First-principles data

[hybrid DFT (HSE06)] GaInP2 [#216]: unit cell volume = 1472 Å³, number of atoms in the cell = 64
[DFT (PBEsol)] Cd2Pd2MgBa [#164]: unit-cell volume = 140.4 Å³, number of formula units Z = 1, volume per atom = 23.40 Å³
[PET-OMat-S (machine-learned potential)] Al5Ni2IrRu [#25]: cell volume V = 143.6 Å³, number of formula units Z = 1
[DFT (r2SCAN)] AuKO [#139]: unit cell volume (Z = 8) = 519.6 Å³, volume per atom = 21.65 Å³